Simulation summary

[r2SCAN+rVV10] Hf2N2S in P-3m1: bulk modulus B0 = 182 GPa